{"compound": "Mg2Si5O12", "space_group": "P2/c", "method": "DFT (r2SCAN)", "net moment per formula unit [μB]": 0.00}
{"compound": "AcNiPuO6", "space_group": "P312", "method": "r2SCAN+U", "net moment per formula unit [μB]": 0.00}
{"compound": "CrV2O3F3", "space_group": "Pmn21", "method": "r2SCAN+U", "net moment per formula unit [μB]": 7.00}
{"compound": "LaYSi2H2", "space_group": "Amm2", "method": "DFT (r2SCAN)", "net moment per formula unit [μB]": 0.00}
{"compound": "CrHfAsO6", "space_group": "P-31c", "method": "r2SCAN+U", "net moment per formula unit [μB]": 0.00}
{"compound": "MnFePd6", "space_group": "P4/mmm", "method": "revTPSS", "net moment per formula unit [μB]": 9.03}
{"compound": "cubic Pu3Ga", "method": "PBEsol+SOC", "remark": "not the ground state", "net moment per formula unit [μB]": 14.10}
{"compound": "Ba12Lu5Bi9O42", "space_group": "C2/m", "method": "r2SCANh", "net moment per formula unit [μB]": 0.00}
{"compound": "Er2Si2O7", "space_group": "P21/c", "method": "r2SCAN+rVV10", "remark": "4f moments left out", "net moment per formula unit [μB]": 0.00}
{"compound": "KLuTe2", "space_group": "R-3m", "method": "hybrid DFT (HSE06)", "net moment per formula unit [μB]": 0.00}
{"compound": "Cs4IrO5", "space_group": "I4", "method": "DFT (r2SCAN)", "net moment per formula unit [μB]": 0.00}
{"compound": "MgInO(PO4)", "space_group": "P-1", "method": "r2SCAN+rVV10", "net moment per formula unit [μB]": 0.00}
{"compound": "CoMn2V3(PO4)6", "space_group": "P1", "method": "r2SCAN+U", "net moment per formula unit [μB]": 0.00}
{"compound": "PtFe4Ni3", "space_group": "C2", "method": "DFT (r2SCAN)", "remark": "another spin order may be lower", "net moment per formula unit [μB]": 13.99}
{"compound": "K4BC7SCl", "space_group": "P3m1", "method": "hybrid DFT (HSE06)", "net moment per formula unit [μB]": 0.00}
{"compound": "BiGeTaO6", "space_group": "P-1", "method": "r2SCAN+rVV10", "net moment per formula unit [μB]": 0.00}
{"compound": "MgV2O6 (magnesium metavanadate)", "space_group": "C2", "method": "r2SCAN+rVV10", "net moment per formula unit [μB]": 0.00}
{"compound": "Lu2TeO6", "space_group": "P42/mnm", "method": "hybrid DFT (HSE06)", "net moment per formula unit [μB]": 0.00}
{"compound": "Li2MgFeO4", "space_group": "Pmn21", "method": "r2SCAN+U", "net moment per formula unit [μB]": 4.0}
{"compound": "L12 ScRh3", "method": "PBE+D3", "net moment per formula unit [μB]": 0.00}
{"compound": "IrSn2", "space_group": "Fm-3m", "method": "r2SCAN+rVV10", "net moment per formula unit [μB]": 0.00}
{"compound": "TlCdICl2", "space_group": "Imma", "method": "r2SCAN+rVV10", "net moment per formula unit [μB]": 0.00}
{"compound": "Zr8Ge8Sb2AsTe5", "space_group": "Pmm2", "method": "DFT (r2SCAN)", "net moment per formula unit [μB]": 0.00}
{"compound": "Sr2HfO4", "space_group": "Pbam", "method": "hybrid DFT (HSE06)", "net moment per formula unit [μB]": 0.00}
{"compound": "WSeS", "space_group": "R3m", "method": "r2SCAN+D4", "net moment per formula unit [μB]": 0.00}
{"compound": "Pb3Sc2Cr2As2O5", "space_group": "I4/mmm", "method": "SOGGA", "net moment per formula unit [μB]": 0.00}
{"compound": "GdMoO4F", "space_group": "P21/c", "method": "DFT (r2SCAN)", "net moment per formula unit [μB]": 0.00}
{"compound": "Rb2PtC2", "space_group": "P-3m1", "method": "r2SCAN+rVV10", "net moment per formula unit [μB]": 0.00}
{"compound": "BaSr2Zn3Sn3", "space_group": "P-6m2", "method": "DFT (r2SCAN)", "net moment per formula unit [μB]": 0.00}
{"compound": "SmTiGe", "space_group": "I4/mmm", "method": "DFT (r2SCAN)", "remark": "4f moments left out", "net moment per formula unit [μB]": 1.96}
{"compound": "NaCuO2", "space_group": "C2/m", "method": "DFT (r2SCAN)", "net moment per formula unit [μB]": 0.00}
{"compound": "In4As3Te", "space_group": "I-42m", "method": "r2SCAN+rVV10", "net moment per formula unit [μB]": 0.00}